PET-OMat-S (machine-learned potential) run on Co2PdSi6 (P-3m1) finished: volume of the unit cell (9 atoms) = 124.7 Å³